DFT results

Formula, Symmetry, Functional, Result
cubic Ba2AuScO6, Fm-3m, DFT (r2SCAN), electron density of states mass 5.0 m_e; effective density of conduction states at 300 K 2.8e+20 per cm³; distance to the next conduction band 0.00 eV; hole mass 4.7 m_e; hole density of states mass 15 m_e; effective density of valence states at 300 K 1.5e+21 per cm³
orthorhombic Ag5BiS4, Pmmn, DFT (r2SCAN), electron density of states mass 0.28 m_e; effective density of conduction states at 300 K 3.7e+18 per cm³; distance to the next conduction band 0.66 eV; hole mass 0.55 m_e; hole density of states mass 1.3 m_e; effective density of valence states at 300 K 3.5e+19 per cm³
triclinic C12H32Cl2CuN4O8, P-1, r2SCAN+rVV10, electron density of states mass 9.6 m_e; effective density of conduction states at 300 K 7.5e+20 per cm³; distance to the next conduction band of its spin 3.09 eV; distance to the conduction bottom of the other spin 3.08 eV; hole mass 40 m_e; hole density of states mass 10 m_e
monoclinic LiSeH·H2O, C2/m, r2SCAN+rVV10, electron density of states mass 0.41 m_e; effective density of conduction states at 300 K 6.7e+18 per cm³; distance to the next conduction band 0.59 eV; hole mass 1.5 m_e; hole density of states mass 2.0 m_e; effective density of valence states at 300 K 6.8e+19 per cm³
hexagonal KZnSb, P-6m2, r2SCAN+rVV10, electron density of states mass 1.4 m_e; effective density of conduction states at 300 K 4.2e+19 per cm³; distance to the next conduction band 1.07 eV; hole mass 0.35 m_e; hole density of states mass 0.98 m_e; effective density of valence states at 300 K 2.4e+19 per cm³
trigonal NaTbSnCl6, P-31c, r2SCAN+rVV10, electron density of states mass 2.6 m_e; effective density of conduction states at 300 K 1e+20 per cm³; distance to the next conduction band 0.17 eV; hole mass 0.75 m_e; hole density of states mass 0.71 m_e; effective density of valence states at 300 K 1.5e+19 per cm³
LaInSn2Br8, P2/m, r2SCAN+rVV10, electron density of states mass 2.3 m_e; effective density of conduction states at 300 K 8.5e+19 per cm³; distance to the next conduction band 0.32 eV; hole mass 0.84 m_e; hole density of states mass 1.4 m_e; effective density of valence states at 300 K 3.9e+19 per cm³
cubic Ba2PuTiO6, Fm-3m, DFT (r2SCAN), electron density of states mass 30 m_e; effective density of conduction states at 300 K 4.2e+21 per cm³; distance to the next conduction band of its spin 0.00 eV; hole density of states mass 38 m_e; effective density of valence states at 300 K 5.8e+21 per cm³; distance to the next valence band of its spin 0.09 eV
double perovskite Ba2LuBiO6, -, DFT (r2SCAN), electron density of states mass 0.33 m_e; effective density of conduction states at 300 K 4.7e+18 per cm³; distance to the next conduction band 2.82 eV; hole mass 1.2 m_e; hole density of states mass 11 m_e; effective density of valence states at 300 K 9e+20 per cm³
monoclinic Ba2P6O17, P21, DFT (r2SCAN), electron density of states mass 0.53 m_e; effective density of conduction states at 300 K 9.6e+18 per cm³; distance to the next conduction band 0.70 eV; hole mass 41 m_e; hole density of states mass 15 m_e; effective density of valence states at 300 K 1.5e+21 per cm³
monoclinic GeF2, C2/c, r2SCAN+rVV10, electron density of states mass 1.2 m_e; effective density of conduction states at 300 K 3.1e+19 per cm³; distance to the next conduction band 0.46 eV; hole mass 1.5 m_e; hole density of states mass 2.4 m_e; effective density of valence states at 300 K 9.2e+19 per cm³
monoclinic K2Ag2SrCl6, C2/m, r2SCAN+rVV10, electron density of states mass 0.50 m_e; effective density of conduction states at 300 K 8.9e+18 per cm³; distance to the next conduction band 1.77 eV; hole mass 2.8 m_e; hole density of states mass 3.3 m_e; effective density of valence states at 300 K 1.5e+20 per cm³
C13H8Br2INO, P-1, r2SCAN+rVV10, electron density of states mass 7.6 m_e; effective density of conduction states at 300 K 5.3e+20 per cm³; distance to the next conduction band 0.26 eV; hole mass 2.9 m_e; hole density of states mass 5.7 m_e; effective density of valence states at 300 K 3.4e+20 per cm³
trigonal YAcPuO6, P-31c, DFT (r2SCAN), electron density of states mass 17 m_e; effective density of conduction states at 300 K 1.7e+21 per cm³; distance to the next conduction band of its spin 0.00 eV; distance to the conduction bottom of the other spin 0.62 eV; hole mass 9.9 m_e; hole density of states mass 7.7 m_e
monoclinic Na2Cu3(SeO3)4·4H2O, P21/c, DFT (r2SCAN), electron density of states mass 14 m_e; effective density of conduction states at 300 K 1.3e+21 per cm³; distance to the next conduction band of its spin 0.00 eV; hole mass 38 m_e; hole density of states mass 13 m_e; effective density of valence states at 300 K 1.2e+21 per cm³
monoclinic Rb2WO4, C2/m, DFT (r2SCAN), electron density of states mass 0.55 m_e; effective density of conduction states at 300 K 1e+19 per cm³; distance to the next conduction band 0.37 eV; hole mass 6.6 m_e; hole density of states mass 5.2 m_e; effective density of valence states at 300 K 3e+20 per cm³
tetragonal K2PaUS6, P4/mmm, r2SCAN+rVV10, electron density of states mass 6.3 m_e; effective density of conduction states at 300 K 3.9e+20 per cm³; distance to the next conduction band of its spin 0.00 eV; hole mass 0.62 m_e; hole density of states mass 2.4 m_e; effective density of valence states at 300 K 9.5e+19 per cm³
CaMn2O4, Fddd, r2SCAN+U, electron density of states mass 2.1 m_e; effective density of conduction states at 300 K 7.8e+19 per cm³; distance to the next conduction band of its spin 0.13 eV; hole mass 2.5 m_e; hole density of states mass 2.8 m_e; effective density of valence states at 300 K 1.2e+20 per cm³
monoclinic Li4CoIrO6, C2, r2SCAN+U, electron density of states mass 17 m_e; effective density of conduction states at 300 K 1.8e+21 per cm³; distance to the next conduction band of its spin 0.03 eV; hole mass 6.0 m_e; hole density of states mass 9.1 m_e; effective density of valence states at 300 K 6.9e+20 per cm³
tetragonal Li2LaNpO2Se2, P4mm, DFT (r2SCAN), electron density of states mass 0.54 m_e; effective density of conduction states at 300 K 1e+19 per cm³; distance to the next conduction band of its spin 0.20 eV; hole mass 23 m_e; hole density of states mass 20 m_e; effective density of valence states at 300 K 2.2e+21 per cm³
monoclinic Cs3Sm2TbTe6, C2/m, r2SCAN+rVV10, electron density of states mass 1.2 m_e; effective density of conduction states at 300 K 3.3e+19 per cm³; distance to the next conduction band 0.28 eV; hole mass 0.53 m_e; hole density of states mass 1.1 m_e; effective density of valence states at 300 K 2.8e+19 per cm³
trigonal SrZn2As2, P-3m1, DFT (r2SCAN), electron density of states mass 0.54 m_e; effective density of conduction states at 300 K 1e+19 per cm³; distance to the next conduction band 0.56 eV; hole mass 0.33 m_e; hole density of states mass 0.66 m_e; effective density of valence states at 300 K 1.3e+19 per cm³
orthorhombic Li5GaO4, Pbca, DFT (r2SCAN), electron density of states mass 0.56 m_e; effective density of conduction states at 300 K 1.1e+19 per cm³; distance to the next conduction band 1.23 eV; hole mass 4.3 m_e; hole density of states mass 9.2 m_e; effective density of valence states at 300 K 7e+20 per cm³
TlAsS2O8, R-3, DFT (r2SCAN), electron density of states mass 5.9 m_e; effective density of conduction states at 300 K 3.6e+20 per cm³; distance to the next conduction band 0.00 eV; hole mass 2.2 m_e; hole density of states mass 2.0 m_e; effective density of valence states at 300 K 7.1e+19 per cm³
monoclinic (NH4)2MoO4, C2/m, r2SCAN+rVV10, electron density of states mass 4.0 m_e; effective density of conduction states at 300 K 2e+20 per cm³; distance to the next conduction band 0.02 eV; hole mass 7.8 m_e; hole density of states mass 6.6 m_e; effective density of valence states at 300 K 4.3e+20 per cm³
monoclinic CsRbMoSe4, P21/m, r2SCAN+rVV10, electron density of states mass 4.2 m_e; effective density of conduction states at 300 K 2.2e+20 per cm³; distance to the next conduction band 0.00 eV; hole mass 1.1 m_e; hole density of states mass 2.4 m_e; effective density of valence states at 300 K 9.2e+19 per cm³
tetragonal K2RaNb2O7, I4/mmm, DFT (r2SCAN), electron density of states mass 1.4 m_e; effective density of conduction states at 300 K 4e+19 per cm³; distance to the next conduction band 0.03 eV; hole mass 2.3 m_e; hole density of states mass 5.1 m_e; effective density of valence states at 300 K 2.9e+20 per cm³
monoclinic Cs5IF4, C2/m, r2SCAN+rVV10, electron density of states mass 0.46 m_e; effective density of conduction states at 300 K 7.8e+18 per cm³; distance to the next conduction band 1.11 eV; hole mass 1.4 m_e; hole density of states mass 5.9 m_e; effective density of valence states at 300 K 3.6e+20 per cm³
orthorhombic CaZnHf2N4, Cmcm, DFT (r2SCAN), electron density of states mass 0.83 m_e; effective density of conduction states at 300 K 1.9e+19 per cm³; distance to the next conduction band 0.07 eV; hole mass 0.91 m_e; hole density of states mass 1.1 m_e; effective density of valence states at 300 K 2.9e+19 per cm³
triclinic CsGeTaS5, P-1, r2SCAN+rVV10, electron density of states mass 1.7 m_e; effective density of conduction states at 300 K 5.3e+19 per cm³; distance to the next conduction band 0.83 eV; hole mass 1.9 m_e; hole density of states mass 3.6 m_e; effective density of valence states at 300 K 1.7e+20 per cm³
monoclinic Ba2ScV3O11, P21/c, DFT (r2SCAN), electron density of states mass 9.2 m_e; effective density of conduction states at 300 K 7e+20 per cm³; distance to the next conduction band 0.00 eV; hole mass 8.0 m_e; hole density of states mass 10 m_e; effective density of valence states at 300 K 8.3e+20 per cm³
orthorhombic P3N3Br3F3, Cmc21, r2SCAN+rVV10, electron density of states mass 1.1 m_e; effective density of conduction states at 300 K 2.8e+19 per cm³; distance to the next conduction band 0.10 eV; hole mass 7.2 m_e; hole density of states mass 6.6 m_e; effective density of valence states at 300 K 4.2e+20 per cm³